Simulation summary

With r2SCAN, we obtain for Tl2NaRhF6 [Fm-3m] a CBM effective mass of 1.06 m_e.

With PBE, we obtain for Sc2TaNbO8 [Pmma] (2 + 2 superlattice) a CBM effective mass of 0.96 m_e.

With WC, we obtain for zinc-blende boron phosphide [F-43m] (+1.2% biaxial strain in the (001) plane) a CBM effective mass of 0.30 m_e. In the lab, unstrained BP (zincblende, F-43m) shows an electron mass of 0.67 m_e (300 K).

Calculations on antifluorite lithium oxide (-2% biaxial strain in the (001) plane) with PBE yield a CBM effective mass of 0.56 m_e.